HSE06 predicts that Ag2SrGeO4 in I222 has a magnetization M of 0.0 μB per atom.
r²SCAN predicts that La2MgGa2O7 in P-421m has a magnetization M of 0.0 μB per atom.